At the r²SCAN+U+rVV10 level, CuSb2F12 (copper(II) hexafluoroantimonate) in P-1 shows a unit cell volume of 190.3 Å³, a number of atoms in the cell of 15 and a volume per atom of 12.69 Å³. According to r²SCAN+U, FeLiF4 in Pnc2 has a unit cell volume (Z = 2) of 128.2 Å³. At the r2SCAN meta-GGA level, NaAcO2 in R-3m shows a unit cell volume (hexagonal axes) of 405.4 Å³, a number of atoms in the cell of 24 and a volume per atom of 16.89 Å³. According to r2SCAN meta-GGA, In3NiSr3 in C2/m has a unit cell volume of 856.5 Å³ and a number of atoms in the cell of 28. At the r2SCAN meta-GGA level, SnGa3Mg4Sr4 in Pm shows a unit cell volume (Z = 1) of 334.1 Å³. According to MACE-MPA-0 (machine-learned potential), AlAgTi in P3m1 has a unit cell volume (3 atoms) of 51.22 Å³. At the PBEsol+SOC level, Ta (tantalum) in Fm-3m shows a unit cell volume (4 atoms) of 72.68 Å³. At the r2SCAN meta-GGA level, CeZnPO in R-3m shows a unit cell volume (hexagonal axes, 24 atoms) of 430.8 Å³. According to SevenNet-l3i5 (machine-learned potential), Ga2Ag2S3O in C2 has a unit cell volume of 318.2 Å³ and a number of formula units Z of 2. At the r²SCAN-L level, SnTi3 in Pm-3m shows a unit cell volume of 71.74 Å³, a number of formula units Z of 1 and a volume per atom of 17.94 Å³. According to GFN1-xTB (tight binding), 3R-MoSe2 in R3m (remark: doubtful: it relaxed to a cell whose proportions differ from the given one's by over 8%) has a unit cell volume (hexagonal axes) of 181.6 Å³ and a number of atoms in the cell of 9. At the r²SCAN+rVV10 level, ZnHg2Te3 in Immm shows a unit cell volume of 314.2 Å³, a number of formula units Z of 2 and a volume per atom of 26.19 Å³. According to r2SCAN meta-GGA, Sn3CdMg5 in P3m1 has a unit cell volume (Z = 1) of 232.7 Å³. At the DFT (PBEsol) level, Lu4Pd3PtBi4 in P-43m shows a unit cell volume of 282.8 Å³ and a number of atoms in the cell of 12. According to r²SCAN+rVV10, In5As3P2 in R3m has a unit cell volume (hexagonal axes, 30 atoms) of 810.9 Å³. At the RPBE level, MgInAlO4 in R3m shows a unit cell volume (hexagonal axes, 21 atoms) of 250.3 Å³. At the r²SCAN-L level, AlSc4YN6 in P-3m1 shows a unit cell volume of 136.4 Å³ and a number of atoms in the cell of 12. According to r²SCAN+rVV10, CsBaBi in Pnma has a unit cell volume (12 atoms) of 591.5 Å³. At the DFT (PBE) level, LaPO4 (lanthanum phosphate) in I41/amd shows a unit cell volume of 338.2 Å³ and a number of formula units Z of 4. At the DFT (PBE) level, GaAuSTe in Aem2 shows a unit cell volume (Z = 8) of 860.8 Å³ and a volume per atom of 26.90 Å³. According to r2SCAN meta-GGA, TaCuAg in P4/nmm has a unit cell volume (Z = 2) of 94.09 Å³ and a volume per atom of 15.68 Å³. According to r²SCAN+rVV10, Sc2GeSe5 in C2/m has a unit cell volume (32 atoms) of 792.3 Å³. At the r²SCAN+rVV10 level, HgAg2ICl3 in Cm shows a unit cell volume of 358.7 Å³ and a number of formula units Z of 2. According to r²SCAN+rVV10, In2FeSe3S in P1 has a unit cell volume of 183.4 Å³ and a number of atoms in the cell of 7.